Simulation summary

When MoZn₉ (space group R3m) is calculated with DFT (r2SCAN) (remark: the magnetic order is undecided), the total magnetic moment per formula unit is 0.44 μB.
When cinnabar (HgS) is calculated with DFT (r2SCAN), the total magnetic moment per formula unit is 0.00 μB.
When In₁₀Ga₄Se₂₁ (space group P31c) is calculated with r²SCAN+rVV10, the total magnetic moment per formula unit is 0.00 μB.
When Hf6V3W4P (space group P63/mmc) is calculated with DFT (PBE) (remark: another spin order may be lower), the total magnetic moment per formula unit is 3.44 μB.
We ran DFT (r2SCAN) on Ti₅Ge₃ (space group P6₃/mcm) and found that its total magnetic moment per formula unit is 0.00 μB.
We ran DFT (PBE) on Ba₂P₂O₇ (space group C2/m) and found that its total magnetic moment per formula unit is 0.00 μB.
We ran DFT (r2SCAN) on Fe₂CuGe₂ (space group Pmma) and found that its total magnetic moment per formula unit is 0.00 μB.
We ran DFT (PBEsol) on LiMg₂In₃ (space group P4/mmm) and found that its total magnetic moment per formula unit is 0.00 μB.
We ran r²SCAN+U on NiFe₅O₉ (space group P1̄) and found that its total magnetic moment per formula unit is 6.0 μB.
We ran hybrid DFT (HSE06) on GaN (space group R3̄) and found that its total magnetic moment per formula unit is 0.00 μB.
When CaSnTeO6 (space group P312) is calculated with DFT (r2SCAN), the total magnetic moment per formula unit is 0.00 μB.
When SbAsS₂F₂ (space group Pmc2₁) is calculated with r²SCAN+D4, the total magnetic moment per formula unit is 0.00 μB.
When K₂In₂SiS₄ (space group P2₁2₁2) is calculated with DFT (r2SCAN), the total magnetic moment per formula unit is 0.00 μB.
When Si5O(AsO4)6 (space group R-3) is calculated with DFT (r2SCAN), the total magnetic moment per formula unit is 0.00 μB.
When TiMnTe4 (space group C2/m) is calculated with rev-vdW-DF2, the total magnetic moment per formula unit is 2.78 μB.
We ran r²SCAN+U on Ba₂Sr₃V₃O₁₃ (space group P6₃/m) and found that its total magnetic moment per formula unit is 0.00 μB.
When rutile-type VF₂ is calculated with r²SCAN+U, the total magnetic moment per formula unit is 0.00 μB.
When CoNi₂Ag (space group R3̄m) is calculated with DFT (PBEsol) (remark: another spin order may be lower), the total magnetic moment per formula unit is 2.85 μB.
When Li₆NiV₂F₁₈ (space group C2/m) is calculated with DFT (r2SCAN) (remark: another spin order may be lower), the total magnetic moment per formula unit is 2.83 μB.
When Zr₃Nb₂Si₄ (space group P4₁2₁2) is calculated with DFT (r2SCAN), the total magnetic moment per formula unit is 0.00 μB.
When Rh₃Ni₃Cu (space group Cm) is calculated with HSE12s (remark: another spin order may be lower), the total magnetic moment per formula unit is 5.26 μB.
We ran DFT (PBE) on Fe3TlSn (space group Pnma) (remark: another spin order may be lower) and found that its total magnetic moment per formula unit is 6.83 μB.
We ran optB86b-vdW on Pt₂CoCu₉ (space group P4/mmm) (remark: another spin order may be lower) and found that its total magnetic moment per formula unit is 1.41 μB.
When Fe₆CN₂ (space group P3̄1m) is calculated with OFR2 (remark: another spin order may be lower), the total magnetic moment per formula unit is 9.39 μB.
We ran DFT (r2SCAN) on AlWO₂Cl₄ (space group C2/m) and found that its total magnetic moment per formula unit is 0.00 μB.
When PbZrI6 (space group P-31c) is calculated with r²SCAN+rVV10, the total magnetic moment per formula unit is 0.00 μB.
When Ti4V2In5 (space group P2/m) is calculated with DFT (r2SCAN), the total magnetic moment per formula unit is 0.00 μB.
We ran DFT-LDA on Cr4Al2SiC (space group P-6m2) and found that its total magnetic moment per formula unit is 0.00 μB.
When FeF3 (space group Pm-3m) is calculated with r²SCAN+U, the total magnetic moment per formula unit is 0.00 μB.
We ran DFT (PBE) on Na₂CuH₃ (space group P6̄2m) and found that its total magnetic moment per formula unit is 0.00 μB.
When PdNi (space group R3̄m) is calculated with vdW-DF2, the total magnetic moment per formula unit is 1.03 μB.
We ran DFT (r2SCAN) on Yb7Au3 (space group P63mc) and found that its total magnetic moment per formula unit is 0.00 μB.